Computed values

Calculations on delafossite CuAlO2 [R-3m] (uniaxial ε_[11-20] = +1.6%, ε⊥ = 0) with HSE06+BSE yield an optical gap (lowest bright exciton) of 3.577 eV and a real part of the complex refractive index at 589 nm with excitonic effects of 2.461.

With HSE06+BSE, we obtain for CsRbPdH4 [I-4m2] an optical gap (lowest bright exciton) of 2.652 eV.

Calculations on BaNiO3 [P63mc] (+3% uniaxial strain along [11-20]) with HSE06+BSE yield an optical gap (lowest bright exciton) of 2.839 eV.

Calculations on KMgRhCl6 [P312] with G0W0+BSE yield an optical gap (lowest bright exciton) of 4.227 eV.

Calculations on PtC2O4 [P2_1/c] with G0W0+BSE yield an optical gap (lowest bright exciton) of 3.532 eV, an E_onset (α = 10 μm⁻¹) of 3.333 eV, a reflectance R at λ = 589 nm of 12.35 % and a refractive index at 589 nm of 2.084.